Zr3Ni2 in P4/mbm, no. 127
functional: r²SCAN
distance to the convex hull: 57 meV atom⁻¹
cohesive energy E_c: 5.58 eV/atom
DOS at E_F: 0.96 per eV per atom
Sommerfeld parameter γ from the bare DOS at E_F: 11.30 mJ/(mol K²)
density ρ: 7.31 g/cm³

Ti5Nb2Rh in Fmm2, no. 42
functional: r²SCAN
distance to the convex hull: 92 meV atom⁻¹
cohesive energy E_c: 5.37 eV/atom
DOS at E_F: 1.30 per eV per atom
Sommerfeld parameter γ from the bare DOS at E_F: 24.56 mJ/(mol K²)
density ρ: 6.63 g/cm³